Computed values

hcp Re (P6$_3$/mmc), 7.5 GPa by rev-vdW-DF2 -> mean density of states in a window of roughly ±0.2 eV centred on E$_F$ 0.786 states/eV per atom
Ti2HfCN2 (I4/mmm) by GGA-PBEsol -> mean density of states in a window of roughly ±0.2 eV centred on E$_F$ 0.363 states/eV per atom, shear modulus (VRH average) 197.0 GPa, isotropic Young's modulus in the Voigt–Reuss–Hill (VRH) scheme 476.5 GPa, C$_{11}$ 501.5 GPa, C$_{12}$ 171.0 GPa, C$_{13}$ 119.8 GPa
TaSSe, sheet, two layers, parallel, Se over a hollow by DFT-LDA -> mean density of states in a window of roughly ±0.2 eV centred on E$_F$ 0.803 states/eV per atom
fcc Ca (Fm$\bar{3}$m) by r²SCAN -> mean density of states in a window of roughly ±0.2 eV centred on E$_F$ 1.196 states/eV per atom, average Fermi velocity 4.626 10⁵ m/s, ħω_p (directional average) 4.652 eV, orientationally averaged ρλ figure of merit 12.71 10⁻¹⁶ Ω m²
intermetallic HfAu$_2$Ga (Fm$\bar{3}$m) by GGA-PBEsol -> mean density of states in a window of roughly ±0.2 eV centred on E$_F$ 0.347 states/eV per atom, average Fermi velocity 7.974 10⁵ m/s, C$_{11}$ 148.4 GPa, C$_{12}$ 152.3 GPa, C$_{44}$ 35.98 GPa
Ta$_2$MoSi$_6$ (tantalum molybdenum silicide) (C222) by GGA-PBEsol -> mean density of states in a window of roughly ±0.2 eV centred on E$_F$ 0.312 states/eV per atom
D022 NbPd$_3$ by BLYP -> mean density of states in a window of roughly ±0.2 eV centred on E$_F$ 0.501 states/eV per atom, average Fermi velocity 4.546 10⁵ m/s
CsCl-type PdCu, -1.5% biaxial strain parallel to (110) by r²SCAN (remark: doubtful) -> mean density of states in a window of roughly ±0.2 eV centred on E$_F$ 0.566 states/eV per atom
intermetallic TiTaWAl$_5$ (P4/mmm) by LDA+SOC -> mean density of states in a window of roughly ±0.2 eV centred on E$_F$ 0.559 states/eV per atom
intermetallic NiCuSn (I4mm), constrained to the NiCuAl lattice by GGA-PBE -> mean density of states in a window of roughly ±0.2 eV centred on E$_F$ 0.328 states/eV per atom, average Fermi velocity 7.081 10⁵ m/s
TaWS$_4$ (tantalum tungsten sulfide) (P$\bar{6}$m2), ε$_{biax}$ = +3% in the (0001) plane, all other strains zero by DFT-LDA -> mean density of states in a window of roughly ±0.2 eV centred on E$_F$ 0.411 states/eV per atom, E$_{strained}$ − E$_{unstrained}$ 28.51 meV per atom, average in-plane normal stress (+ tensile, − compressive) 8.281 GPa
TiMo2 (I4/mmm) by r²SCAN -> mean density of states in a window of roughly ±0.2 eV centred on E$_F$ 0.755 states/eV per atom, average Fermi velocity 4.941 10⁵ m/s, shear modulus (VRH average) 90.19 GPa, isotropic Young's modulus in the Voigt–Reuss–Hill (VRH) scheme 235.6 GPa, C$_{11}$ 405.1 GPa, C$_{12}$ 96.87 GPa
α-MoB$_2$, 20 GPa by DFT-LDA -> mean density of states in a window of roughly ±0.2 eV centred on E$_F$ 0.452 states/eV per atom, average Fermi velocity 6.954 10⁵ m/s
CrB-type CaSi (Cmcm) by PBE+D3(BJ) -> mean density of states in a window of roughly ±0.2 eV centred on E$_F$ 0.447 states/eV per atom, average Fermi velocity 3.464 10⁵ m/s
YRu2Si2 (I4/mmm), on the lattice of LaRu2Si2 by GGA-PBEsol -> mean density of states in a window of roughly ±0.2 eV centred on E$_F$ 0.517 states/eV per atom, ħω_p (directional average) 4.463 eV, free-carrier plasma energy in the ab plane 3.977 eV, free-carrier plasma energy in the c direction 5.303 eV, orientationally averaged ρλ figure of merit 13.94 10⁻¹⁶ Ω m², bulk resistivity × MFP, basal plane 16.98 10⁻¹⁶ Ω m²
AlB2-type ZrB$_2$, 10 GPa by GGA-PBEsol -> mean density of states in a window of roughly ±0.2 eV centred on E$_F$ 0.095 states/eV per atom, ħω_p (directional average) 4.594 eV, free-carrier plasma energy in the ab plane 4.673 eV, orientationally averaged ρλ figure of merit 22.01 10⁻¹⁶ Ω m², bulk resistivity × MFP, basal plane 21.27 10⁻¹⁶ Ω m², ρ × λ parallel to the c axis 23.67 10⁻¹⁶ Ω m²
intermetallic NaZn$_2$ (Fd$\bar{3}$m) by r²SCAN -> mean density of states in a window of roughly ±0.2 eV centred on E$_F$ 0.305 states/eV per atom
Ge$_3$Sn (P$\bar{4}$m2) by r²SCAN -> mean density of states in a window of roughly ±0.2 eV centred on E$_F$ 0.030 states/eV per atom
intermetallic HgGa$_2$ (Fm$\bar{3}$m) by GGA-PBE -> mean density of states in a window of roughly ±0.2 eV centred on E$_F$ 0.372 states/eV per atom, shear modulus (VRH average) 2.35 GPa, isotropic Young's modulus in the Voigt–Reuss–Hill (VRH) scheme 6.91 GPa, C$_{11}$ 40.80 GPa, C$_{12}$ 38.43 GPa, C$_{44}$ 3.71 GPa
L12 YIn$_3$ by r²SCAN -> mean density of states in a window of roughly ±0.2 eV centred on E$_F$ 0.421 states/eV per atom, average Fermi velocity 7.548 10⁵ m/s, ħω_p (directional average) 6.541 eV, orientationally averaged ρλ figure of merit 10.96 10⁻¹⁶ Ω m²
Sn2Ge5Si (R3m) by DFT-LDA -> mean density of states in a window of roughly ±0.2 eV centred on E$_F$ 0.029 states/eV per atom
face-centered cubic Pd, uniaxial strain ∥ [001]: +2.4%, transverse dimensions constant by GGA-PBE -> mean density of states in a window of roughly ±0.2 eV centred on E$_F$ 2.305 states/eV per atom, average Fermi velocity 2.698 10⁵ m/s, ħω_p (directional average) 6.815 eV, free-carrier plasma energy in the ab plane 6.812 eV, free-carrier plasma energy in the c direction 6.820 eV, orientationally averaged ρλ figure of merit 4.404 10⁻¹⁶ Ω m² [experimental value: unstrained Pd (Fm-3m): plasma energy = 6.5 eV (crystalline, Drude fit), plasma energy = 6.5 eV (crystalline, Drude range up to 0.16 eV, damping 0.16 eV, optical), plasma energy = 5.67 eV (from infrared Drude fit, optical)]
famatinite Cu3SbS4 (I-42m), +2.25% shear strain between [110] and [001] by vdW-DF2 -> mean density of states in a window of roughly ±0.2 eV centred on E$_F$ 0.527 states/eV per atom, E$_{strained}$ − E$_{unstrained}$ 0.855 meV per atom, σ$_{shear}$ 0.523 GPa
NbAs$_2$ (niobium arsenide) (C2/m), [010]–[100] shear strain: +3% by vdW-DF-C09 (remark: doubtful) -> mean density of states in a window of roughly ±0.2 eV centred on E$_F$ 0.092 states/eV per atom
NbSe$_2$ (niobium selenide), 2D slab, bilayer, one layer rotated by 180°, Se directly above Se by DFT-LDA -> mean density of states in a window of roughly ±0.2 eV centred on E$_F$ 0.878 states/eV per atom, interlayer binding energy of the bilayer 0.158 J/m2
beta-LiAl, -3% strain applied along the [111] axis by PBE+D4 -> mean density of states in a window of roughly ±0.2 eV centred on E$_F$ 0.169 states/eV per atom, average Fermi velocity 5.660 10⁵ m/s, E$_{strained}$ − E$_{unstrained}$ 5.667 meV per atom, axial stress under uniaxial loading (tensile positive) -4.320 GPa
B2 ScAg (Pm-3m), +3% uniaxial strain along [001] by r²SCAN -> mean density of states in a window of roughly ±0.2 eV centred on E$_F$ 0.724 states/eV per atom, average Fermi velocity 5.090 10⁵ m/s, ħω_p (directional average) 5.327 eV, free-carrier plasma energy in the ab plane 5.250 eV, free-carrier plasma energy in the c direction 5.478 eV, orientationally averaged ρλ figure of merit 10.06 10⁻¹⁶ Ω m²
intermetallic TiGa$_3$ (P4/mmm), constrained to the TiAl$_3$ lattice by DFT-LDA -> mean density of states in a window of roughly ±0.2 eV centred on E$_F$ 0.643 states/eV per atom, average Fermi velocity 4.623 10⁵ m/s
PtNiSe$_2$ (platinum nickel selenide), 2D slab, bilayer, parallel stacking, Se over Ni by optB88-vdW -> mean density of states in a window of roughly ±0.2 eV centred on E$_F$ 0.644 states/eV per atom
In$_2$GaSe$_4$ (indium gallium selenide), 2D slab, bilayer, 180° twist, Se on top of In by rev-vdW-DF2 -> mean density of states in a window of roughly ±0.2 eV centred on E$_F$ 0.442 states/eV per atom
intermetallic AuIn$_2$Sn (P$\bar{6}$m2) by r²SCAN -> mean density of states in a window of roughly ±0.2 eV centred on E$_F$ 0.435 states/eV per atom, ħω_p (directional average) 8.315 eV, free-carrier plasma energy in the ab plane 8.172 eV, free-carrier plasma energy in the c direction 8.594 eV, orientationally averaged ρλ figure of merit 9.278 10⁻¹⁶ Ω m², bulk resistivity × MFP, basal plane 9.781 10⁻¹⁶ Ω m²
intermetallic AuPd$_2$In (P$\bar{3}$m1), constrained to the AuAg$_2$In lattice by LAK -> mean density of states in a window of roughly ±0.2 eV centred on E$_F$ 0.441 states/eV per atom